[r²SCAN+rVV10] LaYO₂Te (P4/nmm, no. 129): net magnetization = 0.00 μB per atom
[r2SCAN] SrNi₂B₂C (I4/mmm, no. 139): net magnetization = 0.00 μB per atom
[PBE] Mn2Co3Ge (P63/mmc): net magnetization = 0.00 μB per atom
[PBE] B2 HfCo (Pm-3m), (110) surface, 13.4 Å film: net magnetization = 0.22 μB per atom
[r2SCAN] ZnP₂H₂ (C2, no. 5): net magnetization = 0.00 μB per atom
[r2SCAN] Na2SnP4O12 (P4/n): net magnetization = 0.00 μB per atom
[PBEsol] AcAu₂ (I4₁/amd, no. 141): net magnetization = 0.00 μB per atom
[PBE] Sc₇ZrTi (Ama2, no. 40): net magnetization = 0.00 μB per atom
[r2SCAN] KPtZn (P4/nmm, no. 129): net magnetization = 0.00 μB per atom
[PBE] SrPt₃As (P4mm, no. 99): net magnetization = 0.00 μB per atom
[r2SCAN] Mn₃Pt₅Cu₂ (P4/m, no. 83): net magnetization = 0.00 μB per atom
[r2SCAN] TlPO₄ (I-4, no. 82): net magnetization = 0.00 μB per atom